Computed values

[DFT (r2SCAN)] CaRuO3 [Cmcm]: mean on site force constant (Ca) = 130 N/m, mean on site force constant (Ru) = 456 N/m, mean on site force constant (O) = 195 N/m
[r2SCAN+rVV10] SrCaZnSbAs [Cmc21]: mean on site force constant (Sr) = 58 N/m, mean on site force constant (Ca) = 87 N/m, mean on site force constant (Zn) = 74 N/m, mean on site force constant (Sb) = 101 N/m, mean on site force constant (As) = 98 N/m
[DFT (r2SCAN)] CrB-type HfAl [Cmcm]: mean on site force constant (Hf) = 152 N/m, mean on site force constant (Al) = 142 N/m
[DFT (r2SCAN)] CsO3 (cesium ozonide) [P21/c]: mean on site force constant (Cs) = 32 N/m, mean on site force constant (O) = 254 N/m
[r2SCAN+rVV10] AgSe3I [Pmna]: mean on site force constant (Ag) = 42 N/m, mean on site force constant (Se) = 122 N/m, mean on site force constant (I) = 48 N/m
[DFT (r2SCAN)] lanthanum stannate pyrochlore: mean on site force constant (La) = 201 N/m, mean on site force constant (Sn) = 393 N/m, mean on site force constant (O) = 180 N/m
[r2SCAN+rVV10] Cs2Po [Fm-3m]: mean on site force constant (Cs) = 20 N/m, mean on site force constant (Po) = 33 N/m
[r2SCAN+rVV10] Pb6LaO7Br [Cmcm]: mean on site force constant (Pb) = 155 N/m, mean on site force constant (La) = 145 N/m, mean on site force constant (O) = 129 N/m, mean on site force constant (Br) = 27 N/m
[r2SCAN+U] rutile-type vanadium(II) fluoride: mean on site force constant (V) = 250 N/m, mean on site force constant (F) = 124 N/m
[DFT (r2SCAN)] CaCuTeF [P4/nmm]: mean on site force constant (Ca) = 78 N/m, mean on site force constant (Cu) = 39 N/m, mean on site force constant (Te) = 108 N/m, mean on site force constant (F) = 70 N/m
[r2SCAN+U] bismuth chromium tungsten oxide BiCrWO6 [P42nm]: mean on site force constant (Bi) = 202 N/m, mean on site force constant (Cr) = 287 N/m, mean on site force constant (W) = 577 N/m, mean on site force constant (O) = 206 N/m
[r2SCAN+rVV10] Mg2Cd2TeSe3 [C2]: mean on site force constant (Mg) = 94 N/m, mean on site force constant (Cd) = 85 N/m, mean on site force constant (Te) = 111 N/m, mean on site force constant (Se) = 111 N/m